DFT results

When Zn2RuZr3 in P4/mmm is calculated with r²SCAN, the energy above hull is 19 meV/atom, the cohesive energy is 4.82 eV/atom, the states at Fermi level is 0.26 per eV per atom, the unenhanced Sommerfeld coefficient is 3.66 mJ/(mol K²) and the density is 7.78 g/cm³.